Calculations on tetragonal Ba2N2Ni [I4/mmm] with r2SCAN yield a vibrational entropy (50 K) of 21.0 J/(mol K), a vibrational entropy (100 K) of 61.5 J/(mol K), a vibrational entropy (200 K) of 122.5 J/(mol K), a vibrational entropy (298 K) of 164.0 J/(mol K), a vibrational entropy (600 K) of 244.5 J/(mol K) and a vibrational entropy (1000 K) of 306.5 J/(mol K). With r2SCAN, we obtain for hexagonal CoN3Sr3 [P6_3/m] a vibrational entropy (50 K) of 16.1 J/(mol K), a vibrational entropy (100 K) of 56.0 J/(mol K), a vibrational entropy (200 K) of 130.2 J/(mol K), a vibrational entropy (298 K) of 185.5 J/(mol K), a vibrational entropy (600 K) of 297.5 J/(mol K) and a vibrational entropy (1000 K) of 384.3 J/(mol K). Calculations on orthorhombic Li3N4Sr2Ta [Pnnm] with r2SCAN yield a vibrational entropy (50 K) of 17 J/(mol K), a vibrational entropy (100 K) of 56 J/(mol K), a vibrational entropy (200 K) of 138 J/(mol K), a vibrational entropy (298 K) of 208 J/(mol K), a vibrational entropy (600 K) of 358 J/(mol K) and a vibrational entropy (1000 K) of 480 J/(mol K). Calculations on PdPtF6 [R-3] with r2SCAN yield a vibrational entropy (50 K) of 19.2 J/(mol K), a vibrational entropy (100 K) of 58.4 J/(mol K), a vibrational entropy (200 K) of 135.2 J/(mol K), a vibrational entropy (298 K) of 195.2 J/(mol K), a vibrational entropy (600 K) of 320.8 J/(mol K) and a vibrational entropy (1000 K) of 419.2 J/(mol K). Calculations on tetragonal GeN4SiZn2 [I-4] with r2SCAN yield a vibrational entropy (50 K) of 4.8 J/(mol K), a vibrational entropy (100 K) of 24.8 J/(mol K), a vibrational entropy (200 K) of 74.4 J/(mol K), a vibrational entropy (298 K) of 120.8 J/(mol K), a vibrational entropy (600 K) of 230.4 J/(mol K) and a vibrational entropy (1000 K) of 324.8 J/(mol K). Calculations on 4H-NbSe2 [P-6m2] with r2SCAN+rVV10 yield a vibrational entropy (50 K) of 8.4 J/(mol K), a vibrational entropy (100 K) of 30.0 J/(mol K), a vibrational entropy (200 K) of 69.0 J/(mol K), a vibrational entropy (298 K) of 96.0 J/(mol K), a vibrational entropy (600 K) of 146.4 J/(mol K) and a vibrational entropy (1000 K) of 184.2 J/(mol K). Measurements on NbSe2 (P63/mmc) find a standard entropy of 103.5 J/(mol K) (298.15 K). Calculations on monoclinic C8H4N2O2 [P2_1/c] with r2SCAN+rVV10 yield a vibrational entropy (50 K) of 21 J/(mol K), a vibrational entropy (100 K) of 53 J/(mol K), a vibrational entropy (200 K) of 107 J/(mol K), a vibrational entropy (298 K) of 157 J/(mol K), a vibrational entropy (600 K) of 298 J/(mol K) and a vibrational entropy (1000 K) of 448 J/(mol K). Calculations on rhombohedral Al2As2O7Sr [R32] with r2SCAN yield a vibrational entropy (50 K) of 23 J/(mol K), a vibrational entropy (100 K) of 71 J/(mol K), a vibrational entropy (200 K) of 163 J/(mol K), a vibrational entropy (298 K) of 241 J/(mol K), a vibrational entropy (600 K) of 413 J/(mol K) and a vibrational entropy (1000 K) of 556 J/(mol K). Calculations on orthorhombic CuK2N6O12Pb [Fmmm] with r2SCAN yield a vibrational entropy (50 K) of 86 J/(mol K), a vibrational entropy (100 K) of 229 J/(mol K), a vibrational entropy (200 K) of 447 J/(mol K), a vibrational entropy (298 K) of 596 J/(mol K), a vibrational entropy (600 K) of 900 J/(mol K) and a vibrational entropy (1000 K) of 1153 J/(mol K). With r2SCAN, we obtain for CaS3O10 [P21/c] a vibrational entropy (50 K) of 27 J/(mol K), a vibrational entropy (100 K) of 80 J/(mol K), a vibrational entropy (200 K) of 176 J/(mol K), a vibrational entropy (298 K) of 256 J/(mol K), a vibrational entropy (600 K) of 437 J/(mol K) and a vibrational entropy (1000 K) of 596 J/(mol K). With r2SCAN+rVV10, we obtain for BaBAsS4 [Pnma] a vibrational entropy (50 K) of 29.4 J/(mol K), a vibrational entropy (100 K) of 77.7 J/(mol K), a vibrational entropy (200 K) of 155.4 J/(mol K), a vibrational entropy (298 K) of 210.7 J/(mol K), a vibrational entropy (600 K) of 321.3 J/(mol K) and a vibrational entropy (1000 K) of 407.4 J/(mol K). Calculations on tetragonal CuGaO3SSr2 [P4/nmm] with r2SCAN yield a vibrational entropy (50 K) of 17.6 J/(mol K), a vibrational entropy (100 K) of 64.0 J/(mol K), a vibrational entropy (200 K) of 150.4 J/(mol K), a vibrational entropy (298 K) of 215.2 J/(mol K), a vibrational entropy (600 K) of 344.0 J/(mol K) and a vibrational entropy (1000 K) of 443.2 J/(mol K).